Simulation summary

SrPbHfNbO6 in P4/nmm, tetragonal; GGA-PBEsol; unit cell volume: 268.6 Å³; number of formula units Z: 2
Hf2AlSi2 in Immm, orthorhombic; SG4; unit cell volume: 164.1 Å³; number of formula units Z: 2; volume per atom: 16.41 Å³
TaRuFeIn in F-43m, cubic; HSE; unit-cell volume: 239.5 Å³; number of formula units Z: 4; volume per atom: 14.97 Å³
Tl2Te5 in I4/m, tetragonal; SCAN; volume of the unit cell (14 atoms): 498.6 Å³
double perovskite Sr2YSbO6; r²SCAN; unit cell volume (Z = 2): 281.2 Å³
Y2CuSn in P4/mmm, tetragonal; r²SCAN; cell volume V: 96.19 Å³; number of formula units Z: 1
CaMg5Ga2 in C2/m, monoclinic; r²SCAN; cell volume V: 366.3 Å³; number of formula units Z: 2
CsRb2OsBr8 in P-1; r²SCAN+rVV10; unit-cell volume: 414.0 Å³; number of formula units Z: 1
Rb2EuCl5 in Pnma, orthorhombic; r²SCAN+rVV10; cell volume V: 918.7 Å³; number of atoms in the cell: 32
Nb2Co12P7 in P-6, hexagonal; r²SCAN; unit cell volume: 234.6 Å³; number of atoms in the cell: 21
ScTiCu in P4/nmm, tetragonal; PET-OMat-S (machine-learned potential); unit cell volume (6 atoms): 104.9 Å³
Ge2BiGa3Se8 in C222, orthorhombic; LDA; cell volume V (Z = 2): 643.7 Å³; volume per atom: 22.99 Å³
In2GaAlSb3As in Cm, monoclinic; PET-OMAD-S (machine-learned potential); cell volume (16 atoms): 480.3 Å³
LiGa3As2Te2 in F-43m, cubic; r²SCAN+rVV10; conventional cell volume (Z = 8): 1629 Å³; volume per atom: 25.46 Å³
Hg2Cd2O3Se in P4/mmm, tetragonal; GGA-PBEsol; volume of the conventional unit cell: 131.1 Å³; number of formula units Z: 1
HgZn7S8 in P3m1; Stillinger-Weber (force field); volume of the conventional unit cell: 326.5 Å³; number of formula units Z: 1